rhombohedral NaYS2 (0001) deposited on hexagonal BaAgP (0001); r2SCAN+rVV10; W_sep 1.26 J m⁻²; shortest interatomic distance across the interface 2.80 Å; interfacial dipole energy -0.824 eV
cubic GaSb (110) deposited on NaCl-type KI (110); r2SCAN+rVV10; W_sep 0.20 J m⁻²; shortest interatomic distance across the interface 2.76 Å; interfacial dipole energy 0.92 eV
orthorhombic ZrPtGe (001) deposited on rhombohedral KErTe2 (0001); r2SCAN+rVV10 (remark: this method failed a lab check: work of separation); W_sep 0.406 J m⁻²
R-3m PtCoO2(0001) on Fd-3m MgIn2S4(100); r2SCAN+rVV10 (remark: this method failed a lab check: work of separation); W_sep 3.04 J m⁻²
orthorhombic SrCaGe (100) deposited on rhombohedral Ga2O3 (10-11); r2SCAN+rVV10; W_sep 2.32 J m⁻²; shortest interatomic distance across the interface 2.17 Å; interfacial dipole energy -2.55 eV
trigonal SrZn2As2 (0001) deposited on rhombohedral RbErS2 (0001); r2SCAN+rVV10; W_sep 0.26 J m⁻²; shortest interatomic distance across the interface 3.63 Å; interfacial dipole energy 1.72 eV
rhombohedral Pt3Te4 (0001) deposited on orthorhombic BaCu2S2 (101); r2SCAN+rVV10 (remark: this method failed a lab check: work of separation); W_sep 0.666 J m⁻²
cubic GeTe (111) deposited on trigonal SnS2 (0001); r2SCAN+rVV10; W_sep 0.28 J m⁻²; shortest interatomic distance across the interface 2.78 Å; interfacial dipole energy -0.55 eV
Pm-3m FeCo(110) on Fm-3m ThO2(110); r2SCAN+rVV10 (remark: this method failed a lab check: work of separation); W_sep 1.73 J m⁻²
tetragonal MoO2 (100) deposited on hexagonal MoS2 (0001); r2SCAN+rVV10 (remark: this method failed a lab check: work of separation); W_sep 0.289 J m⁻²
cubic SrCl2 (110) deposited on cubic ZrO2 (110), coincidence cell 2; r2SCAN+rVV10; W_sep 1.35 J m⁻²; shortest interatomic distance across the interface 2.49 Å; interfacial dipole energy -0.115 eV
hexagonal TaSi2 (0001) deposited on hexagonal VB2 (10-11); r2SCAN+rVV10; W_sep 3.53 J m⁻²; shortest interatomic distance across the interface 2.15 Å; contact potential difference (CPD) -0.37 eV
hexagonal Nb4AlC3 (0001) deposited on trigonal Ag2F (01-11); r2SCAN+rVV10; W_sep 3.02 J m⁻²; shortest interatomic distance across the interface 2.11 Å; contact potential difference (CPD) -0.05 eV
hexagonal MoP (10-10) deposited on α-Co2Si (100); r2SCAN+rVV10; W_sep 4.34 J m⁻²; shortest interatomic distance across the interface 2.11 Å; contact potential difference (CPD) 1.36 eV
trigonal IrGe4 (0001) deposited on cubic SrHg (111); r2SCAN+rVV10; W_sep 1.83 J m⁻²; shortest interatomic distance across the interface 2.72 Å; contact potential difference (CPD) 1.51 eV
rhombohedral RbLuSe2 (10-14) deposited on orthorhombic InS (010); r2SCAN+rVV10; W_sep 0.84 J m⁻²; shortest interatomic distance across the interface 2.69 Å; interfacial dipole energy -2.33 eV